tetragonal Ca5GaMg4 (space group P4/mmm) was studied in r2SCAN meta-GGA, where its heat of formation equals -0.16 eV atom⁻¹.

Within r2SCAN with HSE06 band edges, Y on the Al site in monoclinic Al3N4Y (space group Cm) (2a site at x = 0.24, y = 0, z = 0.89, growth conditions giving the lowest defect formation energy) is found to have a ΔE_f(q = 0) with the Fermi energy at the VBM of 0.30 eV and a ΔE_f(q = -1) with the Fermi energy at the VBM of 4.49 eV.

Immm Ti3B4(001) on I23 Bi12SiO20(100) was studied in r2SCAN+rVV10 with HSE06 band edges (remark: this method failed a lab check: a barrier's change between two metals on one substrate), where its p-SBH equals 3.18 eV.

Within r2SCAN+U+rVV10, triclinic C2H9FeNO7P2 (space group P-1) is found to have a G-modulus of 20.0 GPa, an elastic modulus (E) of 51.3 GPa, a Poisson coefficient of 0.28, a volumetric mass density of 2.34 g/cm3, a hydrostatic bulk modulus of 33.7 GPa and a universal anisotropy of 2.6.

Within r2SCAN+rVV10, monoclinic Ag2F8NaTc (space group P2/m) is found to have a Tc–F nearest-neighbor distance of 1.93 Å, an Ag–F nearest-neighbor distance of 2.17 Å and a Na–F nearest-neighbor distance of 2.17 Å.

Within BEEF-vdW, InTaO4 (space group Cmc21) is found to have a calculated minimum direct band gap of 2.510 eV.

Within r2SCAN meta-GGA, tetragonal Hf4Ru3Zn (space group P4/mmm) (at a pressure of 6 GPa) is found to have a volume of 16.5 A^3/atom.

BNH3F3 (space group Cm) was studied in r2SCAN+rVV10, where its volumetric mass density equals 2.16 g/cm3 and its atomisation energy per atom equals 4.45 eV atom⁻¹. As measured, BNH3F3 (Pbca) has a density of 1.85 g/cm³.

Within r2SCAN meta-GGA, orthorhombic InRhZn (space group Cmcm) is found to have a CIE L* of 70, an a* coordinate in CIELAB color space of 12, a CIELAB b* of 4 and a chroma (C*_ab) of 13.

monoclinic Ca2FMoO4 (space group C2/m) was studied in r2SCAN+U, where its G-modulus equals 65.3 GPa, its elastic modulus (E) equals 163 GPa, its Poisson coefficient equals 0.25, its volumetric mass density equals 4.51 g/cm3, its hydrostatic bulk modulus equals 102 GPa and its universal anisotropy equals 1.3.

Within r2SCAN meta-GGA, Cu2NiSi (space group P4/mmm) is found to have an unscreened plasma frequency of 7.09 eV, an rms Fermi velocity ⟨v_F²⟩^(1/2) of 7.11 ×10⁵ m/s, a ρλ of 7.12 ×10⁻¹⁶ Ω m², a lowest free-carrier plasma energy of 6.37 eV, a largest principal plasma frequency of 7.43 eV and a ρ_0λ along the best axis of 6.85 ×10⁻¹⁶ Ω m².

tetragonal O4ScTa (space group I-4m2) (-0.75% axial strain in the [001] direction) was studied in DFT (PBEsol) (remark: without LO-TO splitting), where its ω_max(Γ) equals 680 cm-1.

triclinic Mn2Ni3O24P6Ti (space group P1) was studied in r2SCAN+U, where its P 3p orbital occupancy per atom equals 1.0, its phosphorus 3p band centre (filled states only, valence band top at zero) equals -5.47 eV, its O 2p orbital occupancy per atom equals 5.0 and its oxygen 2p band centre (filled states only, valence band top at zero) equals -3.36 eV.

Within DD-RSH-CAM, C on As's site in CdSiAsP (space group Cc) is found to have an ε(0/−) − E_v of 0.02 eV and an E_c − ε(0/−) of 1.81 eV.

Within r2SCAN meta-GGA, Y2RhGa (space group P21/m) is found to have an average Bader charge of Y of 1.56 e, an average Bader charge of Rh of -1.98 e and an average Bader charge of Ga of -1.14 e.

rhombohedral BaHP (space group R3m) was studied in r2SCAN with spin–orbit coupling, where its valence-band spin splitting equals 0.00 meV, its conduction-band spin splitting equals 0.00 meV and its conduction-band spin-splitting constant α equals 0.11 eV Å.